First-principles data

Ag16Cd7MoSi8O32 (P1)
functional: DFT (r2SCAN)
total spin moment: 0.00 μB/formula unit

quartz-type BAsO4 (P3121)
functional: DFT (r2SCAN)
magnetic moment: 0.00 μB/formula unit